With r2SCAN+SOC, we obtain for Ag₃Cu₂ in C2/m a cell volume of 150.0 Å³ and a number of atoms in the cell of 10.

Calculations on CaLaZn in I4mm with DFT (PBEsol) yield a cell volume (Z = 2) of 173.7 Å³.

With r2SCAN+rVV10, we obtain for AuScS₂ in P6₃/mmc a cell volume of 178.9 Å³ and a number of formula units Z of 2.

With DFT (r2SCAN), we obtain for kotulskite (PdTe) a cell volume of 86.92 Å³, a number of atoms in the cell of 4 and a volume per atom of 21.73 Å³.

With DFT (r2SCAN), we obtain for RbCrN₂ in Fd3̄m a cell volume of 531.8 Å³, a number of atoms in the cell of 32 and a volume per atom of 16.62 Å³.

Calculations on ordered Mg₀.₄Hg₀.₆S in I4̄m2 with hybrid DFT (HSE06) yield a cell volume of 492.2 Å³ and a number of atoms in the cell of 20.

Calculations on Lu₂Ti₃O₇S₂ in P2₁/m with hybrid DFT (HSE06) yield a cell volume (Z = 2) of 439.0 Å³.

With DFT (PBEsol), we obtain for Sc₄Se₃S in Pm3̄m a cell volume of 152.2 Å³ and a number of formula units Z of 1.

Calculations on Hf3C2N in C2/m with SevenNet-l3i5 (machine-learned potential) yield a cell volume of 147.7 Å³ and a number of formula units Z of 2.

Calculations on PtPdTe₃S in P3m1 with r2SCAN+D3(BJ) yield a cell volume of 135.1 Å³, a number of formula units Z of 1 and a volume per atom of 22.52 Å³.

Calculations on WMoP2Br2 in P3m1 with rev-vdW-DF2 yield a cell volume of 114.3 Å³ and a number of formula units Z of 1.

With PET-MAD-S 1.6 (machine-learned potential), we obtain for Pt₂AsN₃ in P2₁ a cell volume of 152.8 Å³ and a number of formula units Z of 2.

Calculations on ordered Cd₀.₅Zn₀.₁₂₅Hg₀.₃₇₅Se₀.₅Te₀.₅ in Cm with DFT (PBEsol) yield a cell volume of 978.6 Å³ and a number of atoms in the cell of 32.

Calculations on hexagonal close-packed Ru with optB88-vdW yield a cell volume (2 atoms) of 27.89 Å³.

Calculations on AgBiS₂ in R3̄m with SevenNet-l3i5 (machine-learned potential) yield a cell volume (hexagonal axes, Z = 3) of 271.9 Å³ and a volume per atom of 22.65 Å³.

With HSEsol, we obtain for SrGa₂Te₄ in Cccm a cell volume (28 atoms) of 900.2 Å³.

With r2SCAN+rVV10, we obtain for CaMgTe2 in R-3m a cell volume (hexagonal axes, Z = 3) of 347.2 Å³.

Calculations on Nb₃Cr₂Mo₄ in P3̄m1 with MACE-MPA-0 (machine-learned potential) yield a cell volume of 140.7 Å³ and a number of atoms in the cell of 9.

Calculations on Y2Co2In3 in C2/m with DFT (r2SCAN) yield a cell volume of 296.1 Å³ and a number of atoms in the cell of 14.

With DFT (PBEsol), we obtain for rutile MgF₂ a cell volume of 65.90 Å³ and a number of formula units Z of 2.

Calculations on Co₄Al₃Ge in Im3̄m with DFT (r2SCAN) yield a cell volume (16 atoms) of 183.5 Å³ and a volume per atom of 11.47 Å³.

With DFT (r2SCAN), we obtain for Sr₂ZnPBi in Cmc2₁ a cell volume (20 atoms) of 584.2 Å³.

Calculations on CaIrPtSi2 in P4/nmm with DFT (PBEsol) yield a cell volume of 167.8 Å³ and a number of atoms in the cell of 10.

Calculations on full-Heusler Ru₂TiGe with LAK yield a cell volume of 227.7 Å³, a number of formula units Z of 4 and a volume per atom of 14.23 Å³.